We ran r2SCAN meta-GGA on Na2ZnSiTe4 (I-4) (at 2 GPa) and found that its conduction-band effective mass is 1.03 mₑ.
We ran r2SCAN+U on monoclinic Fe2OF2 (C2/c) and found that its conduction-band effective mass is 0.52 mₑ.